Calculated properties

r2SCAN meta-GGA predicts that Ni$_{7}$La$_{3}$B$_{2}$ (#166) has a Fermi-level DOS projected onto La 5d orbitals (per eV per La atom) of 0.71, a Fermi-level DOS projected onto La 4f orbitals (per eV per La atom) of 0.097, a Fermi-level DOS projected onto Ni 3d orbitals (per eV per Ni atom) of 0.60 and a Fermi-level DOS projected onto B 2p orbitals (per eV per B atom) of 0.32.
r2SCAN+rVV10 predicts that ZnCdSe$_{2}$ (#122) has an elastic modulus c$_{11}$ of 78.4 GPa, an elastic modulus c$_{12}$ of 52.8 GPa, an elastic modulus c$_{13}$ of 52.3 GPa, an elastic modulus c$_{33}$ of 74.2 GPa, an elastic modulus c$_{44}$ of 30.0 GPa and an elastic modulus c$_{66}$ of 29.6 GPa.
DFT-LDA gives LiHfRhSi (F-43m) a directionally averaged hole effective mass (harmonic mean) of 0.918 m0.
r2SCAN meta-GGA gives GaZnBa (#44) a volume-normalised absorption cross-section of a small spherical particle in water over 400–700 nm of 14 μm²/μm³ and a volume-normalised absorption cross-section of a small spherical particle in water over 700–1350 nm of 5.0 μm²/μm³.
r2SCAN meta-GGA predicts that Zn$_{3}$CoY$_{2}$ (#8) has a principal component of the electric field gradient at the cobalt site of 4.50 ×10²¹ V/m², an EFG asymmetry parameter η at the Co site of 0.22, a magnitude of e²qQ/h at the Co site of 45.7 MHz and a highest Co NQR frequency of 9.75 MHz.
r2SCAN meta-GGA predicts that amorphous Ta0.9Si0.1O2.45 on SiGe (remark: a learned potential made the glass; this method failed its lab check) has a gate insulator density ρ$_{ins}$ of 6.318 g/cc and a high-frequency dielectric constant of the insulator of 3.670.
HSE06 hybrid DFT predicts that H at an interstitial site in antiperovskite BiMg$_{3}$N has a transition level ε(+/0) measured from the VBM of 1.26 eV and a transition level ε(+/0) measured down from the CBM of 0.00 eV.
G₀W₀@r2SCAN gives TiZnF$_{6}$ (#148) a fast impact-ionisation onset E$_{onset}$ (electrons, G0W0) of 12.26 eV, a calculated E$_{g}$ (G0W0, as used in the ionization rates) of 8.23 eV and a hot-electron lifetime 15 eV above the conduction band edge (G0W0) of 4.96 fs.
r2SCAN+rVV10 shifted to the HSE06 gap gives C$_{2}$O$_{2}$Cl$_{4}$ (#14) a n(0) of 1.67, an ion-clamped dielectric constant of 2.77, a n(589 nm) of 1.68, a zero-frequency electronic birefringence Δn(0) of 0.085, a birefringence Δn at 589 nm of 0.089 and an Abbe number of 51.
HSE06 hybrid DFT predicts that interstitial H in Ag2Ga2SeS3 (C2) has a transition level ε(+/-) measured from the VBM of 1.77 eV and a transition level ε(+/-) measured down from the CBM of 0.26 eV.
r2SCAN+rVV10 gives BiSr$_{2}$S$_{4}$ (#55) a principal component of the electric field gradient at the strontium site of -3.60 ×10²¹ V/m², an EFG asymmetry parameter η at the Sr site of 0.98, a magnitude of e²qQ/h at the Sr site of 26.5 MHz, a highest Sr NQR frequency of 4.06 MHz, a principal component of the electric field gradient at the bismuth site of -23.9 ×10²¹ V/m² and an EFG asymmetry parameter η at the Bi site of 0.09.
r2SCAN+rVV10 gives TaK$_{7}$As$_{4}$ (#31) a number of 3p electrons per potassium atom in filled states of 6.0, an occupied K 3p band centre relative to the VBM of -14.57 eV, a number of 5d electrons per tantalum atom in filled states of 3.8, a number of 4s electrons per arsenic atom in filled states of 1.7, an occupied As 4s band centre relative to the VBM of -9.23 eV and a number of 4p electrons per arsenic atom in filled states of 4.5.